ordered Si0.5Sn0.5 (space group P-6m2, No. 187), -2.4% biaxial strain in the (0001) plane, other dimensions held / LDA / energy relative to the unstrained cell 16.63 meV/atom / mean in-plane stress, positive in tension -4.453 GPa
Hf3 N4 Si1 (space group Pm-3m, No. 221) / PET-OMat-S (machine-learned potential) / shear modulus (Hill average) 92.65 GPa / Young's modulus (Hill average) 243.8 GPa / elastic constant C11 463.2 GPa / elastic constant C12 98.88 GPa / elastic constant C44 56.80 GPa / Poisson's ratio (Hill average) 0.316